{"formula": "CuSnO2", "sg": "P4mm, No. 99", "case": "freestanding sheet, 1 layer", "xc": "PBE+D3(BJ)", "remark": "doubtful", "cleaving energy [J m⁻²]": 0.36}